Calculated properties

## Co3YRa2O7 (P2/m)
hybrid DFT (HSE06) results
highest Co on-site moment magnitude within atom-centered spheres: 2.45 Bohr magnetons